rMS-RPBEl predicts that MoAu (Pmmn) has a V/N of 16 Å³/atom. HSE06 hybrid DFT predicts that BaY2CoO5 (Pnma) has a high-frequency dielectric constant of 4.19, a refractive index n of 2.05, an optical birefringence of 0.032, a sub-bandgap reflectance of 0.118 and an electronic polarizability of 15.3 Å³ per formula unit.